Computed values

Ag2InAlTe4 (I-4), hole-type charge carriers
functional: HSE06+SOC
maximum PF/τ at 300 K: 6.0 ×10¹⁰ W/(m K² s)
maximum PF/τ at 600 K: 18 ×10¹⁰ W/(m K² s)
maximum PF/τ at 900 K: 33 ×10¹⁰ W/(m K² s)

AgNi2IO6 (R3), +2% biaxial strain parallel to (0001)
functional: HISS
remark: not the ground state
volume: 12 A^3/atom